As2S3(010) covered by ZrTe(10-10), fit 2 by r2SCAN+rVV10 (remark: this method failed a lab check: work of separation) → work of interfacial separation 0.270 J m⁻²
GdTaO4(010) covered by Ba2NF(0001) by r2SCAN+rVV10 → work of interfacial separation 1.11 J m⁻², shortest interatomic distance across the interface 2.24 Å, interface dipole Δ -1.28 eV
Cu2HgSiS4(110) covered by YVO4(110) by r2SCAN+rVV10 → work of interfacial separation 0.469 J m⁻², shortest interatomic distance across the interface 2.13 Å, interface dipole Δ 0.0141 eV
RuAl(110) coating on paratellurite-type TeO2(100) by r2SCAN+rVV10 (remark: this method failed its lab check) → work of separation (WoS) 1.43 J m⁻², adhesion work (no more than twice the surface energy of the metal) 1.43 J m⁻², equilibrium contact angle 118 degrees
Li(110) on Ta2Si(101) (CuAl2 structure) by r2SCAN+rVV10 → work of separation (WoS) 2.29 J m⁻², adhesion work (no more than twice the surface energy of the metal) 1.10 J m⁻², equilibrium contact angle 0 degrees, equilibrium interfacial distance d_0 1.86 Å
R-3m Al4C3(0001) on Cm ScAl3N4(010) [wurtzite (11-20)] by r2SCAN+rVV10 → work of interfacial separation 1.51 J m⁻², shortest interatomic distance across the interface 1.90 Å, interface dipole Δ -0.111 eV
SrMg2Sb2(10-11) covered by ScAlN2(100) [wurtzite (11-20)] by r2SCAN+rVV10 → work of interfacial separation 1.03 J m⁻², shortest interatomic distance across the interface 2.06 Å, interface dipole Δ -0.718 eV
cubic HfO2(111) covered by Ti2AlC(0001) by r2SCAN+rVV10 (remark: this method failed a lab check: work of separation) → work of interfacial separation 2.19 J m⁻²